Computed values

compound  symmetry  functional  remark  formation energy per atom [eV/atom]
Ir₇V  No. 225  rSCAN  -  -0.25
ZnCd₂Cu₄Ni₃Hf₂  No. 186  r²SCAN  -  -0.24
WLaC₂  No. 62  r²SCAN  -  -0.20
Ga₇P₄As₃  No. 160  GGA-PBEsol  -  -0.36
TiV5C3  C2/m  r²SCAN  -  -0.55
Sn₂Bi₂Te₃  No. 166  r2SCAN+rVV10  -  -0.17
HgCu₂SiS₄  No. 121  SCAN  doubtful: it includes the strain energy of another functional's geometry  -0.51
ZnAuPd  No. 8  r2SCAN+SOC  -  -0.38